Computed values

Crystal & Symmetry & Case & Theory & μ$_{p}$ at 600 K from AMSET [cm²/(V s)] & AMSET-calculated p-type mobility at 600 K along the axis with the second-highest mobility [cm²/(V s)] & Fröhlich scattering fraction for holes in the impurity-free crystal at 600 K [%] & Hole POP scattering rate at 600 K (undoped crystal) [per ps] & Hole drift mobility μ computed using AMSET at a carrier density of 10¹⁹ cm⁻³ and 600 K [cm²/(V s)] & σ (p = 10¹⁹ cm⁻³, 600 K, AMSET) [S/cm] \\
\hline
HfSnTe3 & Fddd & temperature: 600, bands: hse06, carriers: holes, doping: 19 & AMSET without the carriers' screening of phonons (r²SCAN's bands fitted to HSE06's, with spin-orbit coupling) & 19 & 16 & 96 & 154.1 & 18 & 29 \\